Simulation summary

| formula | symmetry | case | functional | remark | result | experiment |
|---|---|---|---|---|---|---|
| Co3Mn | No. 123 | - | r²SCAN | - | unscreened free-electron (Drude) plasma energy 5.82 eV; minimum unscreened plasma energy over polarizations 5.73 eV; position of the lowest plasmon resonance 15.69 eV; plasmonic FOM (−Re ε/Im ε) at 633 nm 0.08; solar absorptivity of the opaque material 37 %; visible transmittance T_vis at a film thickness of 10 nm 20 % | - |
| c-BN(110) covered by Nb3Ir | - | - | r²SCAN | - | energy per unit interface area 3.93 J m⁻² | - |
| V2FeO6 | No. 14 | - | r2SCAN+U shifted to the HSE06 gap | - | calculated absorption onset energy minus bandgap 0.05 eV; absorption threshold for vertical transitions at α = 10 μm⁻¹ 2.39 eV; coefficient of direct absorption for 589 nm light 0.00 per μm; ideal solar cell efficiency for a 0.5 μm thick absorber with direct absorption only 16.2 % | - |
| MgSc2YN | No. 123 | - | r²SCAN | - | L* (CIELAB colour) 73; CIELAB a* -1; b* (CIELAB color) 2; C*_ab 2 | - |
| Na4Bi2O | P2/m | wavelength: 633, thickness: 10 | r2SCAN, from the optical spectrum | - | conduction-electron plasma energy 4.84 eV | - |
| Pd7As2Te | No. 139 | - | HSE | - | calculated E_gap with SO coupling 0.00 eV | - |
| RhMo2Ta6 | No. 12 | - | r²SCAN | - | elastic modulus c46 10.7 GPa | - |
| PuLiFr2Br6 | No. 225 | - | r2SCAN+rVV10 | - | valence-band separation E_v1 − E_v2 within the VBM spin channel 0.05 eV; absolute VBM↑–VBM↓ separation 1.56 eV | - |
| U(C2O4)2·2H2O | No. 15 | - | r2SCAN+rVV10 | - | bulk modulus B 39 GPa | - |
| Pt2Ca2Ge | No. 15 | - | r²SCAN | - | modulus of elasticity in shear 38.0 GPa; Young's modulus of elasticity 99.3 GPa; Poisson's ratio (μ) 0.31; D_calc 8.57 g/cm^3; B 83.2 GPa; universal anisotropy index A^U 0.60 | - |
| SrLi2GeS4 | No. 121 | (100) surface plane, outermost layer 2 S, subsurface Li2SrGe, from the bulk band edges | HSE | - | E_vac − E_CBM 3.96 eV | - |
| Fm-3m LiCl(100) on Pnma GeSe(001), fit 2 | - | - | r2SCAN+rVV10 | - | interfacial work of separation 0.173 J m⁻²; shortest interatomic distance across the interface 2.90 Å; interfacial dipole -0.193 eV | - |
| Tm2PbS4 | No. 62 | - | r2SCAN shifted to the HSE06 gap | 4f levels left out | absorption threshold for vertical transitions at α = 1 μm⁻¹ 3.48 eV; calculated absorption onset energy minus bandgap 0.38 eV; absorption threshold for vertical transitions at α = 10 μm⁻¹ 3.77 eV; coefficient of direct absorption for 589 nm light 0.00 per μm; ideal solar cell efficiency for a 0.5 μm thick absorber with direct absorption only 1.3 % | - |
| Sr2PtCmO6 | No. 14 | - | r²SCAN | - | volume per atom 14.1 Å³/atom | - |
| BaLa2TeO7 | P21/c | - | r2SCAN shifted to the HSE06 gap | - | n_∞ 1.97; ion-clamped dielectric constant 3.90; n(589 nm) 2.01; Δn(λ → ∞) 0.026; birefringence Δn at 589 nm 0.027; V_d 43 | - |
| BiPt9Y2 | No. 123 | - | r²SCAN | - | nearest-neighbour spacing d(Pt–Pt) 2.88 Å; first-neighbor distance r(Y–Pt) 2.88 Å; first-neighbor distance r(Pt–Bi) 2.90 Å | - |
| PtYP | No. 194 | - | r²SCAN | - | DOS at the Fermi level (SOC included) 0.32 per eV per atom; cohesive energy with SOC 5.71 eV/atom | - |
| ScMnO3 | No. 14 | - | HSE | - | largest sphere-integrated Mn moment magnitude 3.33 μ_B | ScMnO3 (hexagonal YMnO3 type, P63cm): ordered moment 4 μB (for Mn, approximate, neutron diffraction) |
| Ca(VO)2(PO4)2·4H2O | P1 | - | r2SCAN+U | - | V 3d orbital occupancy per atom 3.0; occupied V 3d band centre relative to the VBM -3.48 eV; H 1s orbital occupancy per atom 0.4; occupied H 1s band centre relative to the VBM -8.59 eV; P 3p orbital occupancy per atom 1.0; occupied P 3p band centre relative to the VBM -6.57 eV | - |
| C3H5F6FeN4O3P | P-1 | - | r2SCAN+rVV10 | - | F 2p orbital occupancy per atom 5.6; occupied F 2p band centre relative to the VBM -3.97 eV | - |
| Ca2GeO4 | Pnma | Ca migration by the interstitial mechanism, charge: 2, path: the easiest | HSE06 on a learned potential's paths | - | migration energy barrier 0.44 eV | - |
| Eu2TaN3 | Cmc21 | - | r²SCAN | - | μ_0M_s 1.53 T; spin polarization P at the Fermi energy 100 % | - |
| Cu2Pd5Ta | No. 139 | - | r²SCAN | - | phonon contribution to the Helmholtz free energy (T = 50 K) 27 meV atom⁻¹; phonon contribution to the Helmholtz free energy (T = 100 K) 23 meV atom⁻¹; phonon contribution to the Helmholtz free energy (T = 200 K) 3 meV atom⁻¹; phonon contribution to the Helmholtz free energy (T = 298 K) -29 meV atom⁻¹; phonon contribution to the Helmholtz free energy (T = 600 K) -169 meV atom⁻¹; phonon contribution to the Helmholtz free energy (T = 1000 K) -415 meV atom⁻¹ | - |
| Ba4GeSiS8 | Pmc21 | - | r2SCAN+rVV10 | - | S 3p orbital occupancy per atom 5.0; occupied S 3p band centre relative to the VBM -1.73 eV | - |